Calculated properties

compound; space group; system; theory; remark; result; experiment
beta-CdAg2I4; I-42m, no. 121; -; r2SCAN+rVV10; -; "heat capacity at 50 K and constant volume 112.7 J/(mol K); heat capacity at 100 K and constant volume 152.6 J/(mol K); heat capacity at 200 K and constant volume 168.7 J/(mol K); heat capacity at 298 K and constant volume 171.5 J/(mol K); heat capacity at 600 K and constant volume 173.6 J/(mol K); heat capacity at 1000 K and constant volume 174.3 J/(mol K)"; -
Ni2BaSb2; C2/m, no. 12; -; r2SCAN; -; "energy above the ground-state hull 0.0 meV/atom; E_coh per atom 3.89 eV per atom; N(E_F) 0.65 per eV per atom; Sommerfeld parameter γ from the bare DOS at E_F 7.65 mJ/(mol K²); density 7.13 g cm⁻³; E_form (SOC) -0.600 eV per atom"; -
Si-Ba-O glass (cation ratio Si:Ba = 83:17); -; -; r2SCAN+rVV10; a learned potential made the glass; "vibrational entropy (300 K) 2.01 k_B per atom; energy of zero-point motion 96.6 meV/atom"; -
Ag2Te; P212121, no. 19; -; PBEsol; -; "lowest zone-center optical phonon frequency (negative if imaginary) 26.36 cm⁻¹; linear CTE α_avg (300 K) 17.80 10⁻⁶/K; Grüneisen γ(300 K) 1.919; C_p at 300 K 75.60 J/(mol K); entropy at 298.15 K 144.39 J/(mol K)"; "Ag2Te (P21/c): heat capacity = 88.7 J/(mol K) (298 K); Ag2Te (SOL-A (low-temperature), P21/c): standard entropy = 36.7 cal/(mol K) (298 K)"
AlNi6Zr; P4/mmm, no. 123; -; r2SCAN; -; "energy above the ground-state hull 10 meV/atom; E_coh per atom 5.07 eV per atom; N(E_F) 0.51 per eV per atom; Sommerfeld parameter γ from the bare DOS at E_F 9.68 mJ/(mol K²); density 8.23 g cm⁻³"; -
SrZr4N6; Cmcm; -; r2SCAN; -; "heat capacity at 50 K and constant volume 29 J/(mol K); heat capacity at 100 K and constant volume 85 J/(mol K); heat capacity at 200 K and constant volume 168 J/(mol K); heat capacity at 298 K and constant volume 212 J/(mol K); heat capacity at 600 K and constant volume 255 J/(mol K); heat capacity at 1000 K and constant volume 267 J/(mol K)"; -
1T-VS2; -; 4.5 GPa; PBEsol+DMFT; -; γ 6.594 mJ/(mol K²); -
Hf2Zn2In; P4/mbm; -; r2SCAN; -; "energy above the ground-state hull 49 meV/atom; E_coh per atom 3.86 eV per atom; N(E_F) 0.32 per eV per atom; Sommerfeld parameter γ from the bare DOS at E_F 3.80 mJ/(mol K²); density 10.87 g cm⁻³; E_form (SOC) -0.244 eV per atom"; -
α-Ti; P63/mmc, no. 194; -; PBEsol+DMFT; -; γ 2.547 mJ/(mol K²); Sommerfeld coefficient = 3.47 mJ/(mol K²) (low-temperature calorimetry)
CuLiNaF6; P-31m, no. 162; -; PBEsol+DMFT; -; γ 4.545 mJ/(mol K²); -
VPd; Pmma; -; PBEsol+DMFT; -; γ 8.960 mJ/(mol K²); -
ZnLa2; P4/mmm, no. 123; -; r2SCAN; -; "energy above the ground-state hull 10 meV/atom; E_coh per atom 3.34 eV per atom; N(E_F) 0.93 per eV per atom; Sommerfeld parameter γ from the bare DOS at E_F 6.60 mJ/(mol K²); density 6.24 g cm⁻³"; -
RuTaTe4; Pmn21, no. 31; -; r2SCAN+rVV10; -; "energy above the ground-state hull 26 meV/atom; E_coh per atom 4.57 eV per atom; N(E_F) 0.45 per eV per atom; Sommerfeld parameter γ from the bare DOS at E_F 6.36 mJ/(mol K²); density 8.45 g cm⁻³; E_form (SOC) -0.394 eV per atom"; -
CuNaO; I4/mmm, no. 139; -; r2SCAN; -; "vibrational entropy at 50 K 6.6 J/(mol K); vibrational entropy at 100 K 23.4 J/(mol K); vibrational entropy at 200 K 54.6 J/(mol K); vibrational entropy at 298 K 78.3 J/(mol K); vibrational entropy at 600 K 125.7 J/(mol K); vibrational entropy at 1000 K 162.9 J/(mol K)"; -
CsB3H8; Cmcm, no. 63; -; r2SCAN; -; "vibrational entropy at 50 K 30 J/(mol K); vibrational entropy at 100 K 67 J/(mol K); vibrational entropy at 200 K 121 J/(mol K); vibrational entropy at 298 K 163 J/(mol K); vibrational entropy at 600 K 271 J/(mol K); vibrational entropy at 1000 K 380 J/(mol K)"; -
In4YCa; Pmmm, no. 47; -; r2SCAN; -; "energy above the ground-state hull 78 meV/atom; E_coh per atom 3.15 eV per atom; N(E_F) 0.45 per eV per atom; Sommerfeld parameter γ from the bare DOS at E_F 6.30 mJ/(mol K²); density 6.29 g cm⁻³"; -